First-principles data

Crystal; Space group; System; Theory; Remark; Result
MAX-phase Zr2InN; -; -; r2SCAN; -; "1D u_rms(Zr) at 0 K 0.033 Å; 1D u_rms(In) at 0 K 0.039 Å; 1D u_rms(N) at 0 K 0.053 Å"
CdPo; F-43m; temperature: 300; r²SCAN+rVV10; without scattering by electrons; "phonon thermal conductivity κ_ph in the direction where it is highest, from the Boltzmann equation with r2SCAN at 300 K 2.45 W/(m K); κ_L (avg., isotopically pure, 300 K, r2SCAN-BTE) 2.47 W/(m K); lattice thermal conductivity along the a axis at 300 K from the Boltzmann transport equation with r2SCAN 2.45 W/(m K); b-axis lattice thermal conductivity at 300 K from the Boltzmann transport equation with r2SCAN 2.45 W/(m K); phonon thermal conductivity along the c axis at 300 K from r2SCAN Boltzmann transport calculations 2.45 W/(m K)"
TiTe2; R-3m; -; r2SCAN; -; "TCR at 300 K 0.35 % per K; electrical resistivity at 77 K 16 μΩ cm; 300 K resistivity of a 8 nm line along the most conductive of the three axes 83 μΩ cm; 300 K current-weighted mean free path of conduction electrons 4.2 nm; Drude momentum relaxation time at 300 K 9.0 fs; electronic contribution to the thermal conductivity at 300 K (Wiedemann–Franz law) 8.1 W/(m K)"
HgCdTeSe; R3m; -; r²SCAN+rVV10; -; density of states at the Fermi level with spin-orbit coupling 0.00 per eV per atom
MgHg2STeSe; P1; -; r2SCAN; -; V/N 29.1 Å3/atom
P63/mmc V2GaC(0001) on Fm-3m NaH(100); -; -; r²SCAN+rVV10 with HSE06 band edges; this method failed a lab check: a barrier's change between two metals on one substrate; "n-type Schottky barrier height 0.46 eV; p-type Schottky barrier height 4.43 eV"
AgGeSiAsP2; P1; -; optB86b-vdW; -; density of states within about 0.4 eV of the Fermi energy 0.173 states/eV per atom
C4H8N10O6; P-1; -; r²SCAN+rVV10 shifted to the HSE06 gap; -; "long-wavelength refractive index 1.83; optical dielectric constant 3.35; real refractive index (589 nm) 1.90; long-wavelength birefringence 0.368; optical birefringence at 589 nm 0.407; Abbe value 13"
Th2Cu2Sn; Cmmm; -; r²SCAN+rVV10, from the optical spectrum; -; free-carrier plasma energy 3.72 eV
ZrSnPtSe6; Cm; -; r2SCAN; -; directionally averaged hole effective mass (harmonic mean) 0.504 m₀
LaPtGe2Si; I4mm; -; r2SCAN; -; "ρ_ab (phonon-limited, 300 K) 15.93 μΩ cm; c-axis resistivity due to electron-phonon scattering at 300 K 41.38 μΩ cm; e-ph coupling constant 0.396; mean free path of electrons at 300 K 10.01 nm"
La3Sn7; Cmmm; (001) surface plane, top layer 2 Sn (out of 5 Sn), then La3Sn2; r2SCAN; -; E_vac − E_F 3.90 eV